With DFT-r2SCAN, we obtain for the AlGaIn2Te4 (100) surface [C2] (17.6-Å-thick slab) a surface EA of 4.06 eV.
Calculations on Cu2NiSc3 [Cmmm] (4 GPa) with CHGNet 0.3.0 (machine-learned potential) yield a frequency of the lowest Γ-point optical mode (negative values denote imaginary frequencies) of 31.94 1/cm.
Calculations on InCuPdLa [R3m] with DFT-r2SCAN yield a ΔEf of -0.55 eV atom⁻¹.
With r2SCAN + SOC, we obtain for electrons as charge carriers in FeSe2 [Pa-3] (remark: The undoped crystal's own electrons and holes change the coefficient by 10 μV/K or more up to 10¹⁹ per cm³ at 600 K and up to 10¹⁹ at 900 K, and the second set's often at heavier doping and lower temperature too. Those values hang on the gap, and on giving electrons and holes the same relaxation time. r2SCAN usually makes a gap too narrow. HSE06 gives these bands a gap of 1.55 eV) a S (600 K, doping 1e+18 cm⁻³) of -297 μV/K, a S (600 K, doping 1e+19 cm⁻³) of -242 μV/K and a S (600 K, doping 1e+20 cm⁻³) of -98 μV/K.
Calculations on GaZnSc [P63/mmc] with DFT-r2SCAN yield a partial DOS of Sc 3d states at EF per eV and Sc atom of 1.26, a partial DOS of Zn 3d states at EF per eV and Zn atom of 0.026, a partial DOS of Ga 4s states at EF per eV and Ga atom of 0.010 and a partial DOS of Ga 4p states at EF per eV and Ga atom of 0.36.
With r2SCAN+rVV10, we obtain for the TiSCl (013) surface [Pmmn] a work function Φ of 5.35 eV.
With DFT-r2SCAN, we obtain for the neutral point defect V_N (site 1 of 3) in AlGaNP [Cm] (36-atom host supercell) an average outward relaxation of the first-neighbor shell around the defect of 0.059 Å and a largest atomic shift in the host crystal of 0.386 Å.
With DFT-r2SCAN, we obtain for WMo14Al [P4/mmm] an average W Bader charge of -0.17 e, an average Mo Bader charge of -0.06 e and an average Al Bader charge of 1.02 e.
With DFT-r2SCAN, we obtain for Zn3AgSc2 [Fmmm] an interband part of Im ε(ω) at a photon energy of 3 eV of 7.8 and an interband part of Im ε(ω) at a photon energy of 5 eV of 9.6.
With DFT-r2SCAN, we obtain for the (102) surface of In2Sn3S7 [P21/m] (ending in S over S and InSnS2, from the bulk band edges) a surface ionization potential of 5.30 eV.
Calculations on Sn3MgLa5 [P63/mcm] with DFT-r2SCAN yield an unscreened plasma frequency of 2.04 eV, a root-mean-square Fermi velocity of 3.05 ×10⁵ m/s, a product of electrical resistivity ρ and carrier mean free path λ of 40.3 ×10⁻¹⁶ Ω m², a plasma frequency along the direction where it is lowest of 1.46 eV, a maximum plasma energy ħω_p of 2.86 eV and a ρλ product along the best axis of 23.3 ×10⁻¹⁶ Ω m².
Calculations on ZnMn4Hf5 [P4/mmm] with DFT-r2SCAN yield a ΔEf of -0.06 eV atom⁻¹.
Calculations on Ga2CuPd [Fm-3m] with SevenNet-0 (machine-learned potential) yield a frequency of the lowest Γ-point optical mode (negative values denote imaginary frequencies) of 40.04 1/cm.
Calculations on MgNa2SiO4 [Pc] with DFT-r2SCAN yield a vibrational Helmholtz free energy at 50 K of 76 meV atom⁻¹, a vibrational Helmholtz free energy at 100 K of 75 meV atom⁻¹, a vibrational Helmholtz free energy at 200 K of 66 meV atom⁻¹, a vibrational Helmholtz free energy at 298 K of 51 meV atom⁻¹, a vibrational Helmholtz free energy at 600 K of -29 meV atom⁻¹ and a vibrational Helmholtz free energy at 1000 K of -190 meV atom⁻¹.
Calculations on rhombohedral BaTiO3 (11-20)/cubic GaN (110) with r2SCAN+rVV10 yield a work of separation of 1.28 J/m², a shortest interfacial contact distance of 1.92 Å and a dipole-induced potential shift at the interface of -1.33 eV.
Calculations on V2NAs [P63/mmc] with DFT-HSE06 yield a calculated band gap of 0.00 eV.
Calculations on TaInNaCl6 [P-31c] with r2SCAN+rVV10 yield a size of the spin moment per tantalum atom with spin-orbit interaction included of 0.54 μ_B and a net spin moment with SOC of 0.98 μB per formula unit.
Calculations on HfMn2Sr3O9 [P-3m1] with r2SCAN+U yield a size of the spin moment per manganese atom with spin-orbit interaction included of 2.53 μ_B.
With HSEsol, we obtain for Cd7Mg16Bi2Te23 [P1] a crystal density of 4.63 g/cc.
Calculations on the point defect N_S in AgBaSF [P4/nmm] with DFT-HSE06 yield a (0/+) CTL above the VBM of 0.43 eV, a donor ionization energy (0/+) of 2.09 eV, an acceptor ionization energy (-/0) of 1.34 eV and a (-/0) CTL below the CBM of 1.18 eV.
With EV93, we obtain for a neutral Sc vacancy (site 2 of 2) in Y2Sc4AlN7 [R-3m] (42-atom cell) a calculated largest eigenvalue gap in the neighborhood of the Fermi level of 0.509 eV and a calculated highest occupied to lowest unoccupied eigenvalue gap of 0.000 eV.
With r2SCAN+rVV10, we obtain for VCl5 [P-1] a second-order elastic constant C45 of -0.8 GPa, a second-order elastic constant C46 of -0.1 GPa and a second-order elastic constant C56 of 0.2 GPa.
With DFT-r2SCAN, we obtain for Na3CO3Cl [R-3c] a mean Na Bader volume of 8.8 Å³, a mean C Bader volume of 3.0 Å³, a mean O Bader volume of 17.1 Å³ and a mean Cl Bader volume of 32.7 Å³.
Calculations on GaPdF6 [P-1] with DFT-r2SCAN yield a maximum phonon frequency of 636 1/cm, a maximum ωLO(Γ) of 634 1/cm, an average phonon wavenumber of 297 1/cm, a θD (from mean phonon frequency) of 569 K, a largest phonon DOS gap of 34 1/cm and a phonon zero-point energy EZP of 55.2 meV atom⁻¹.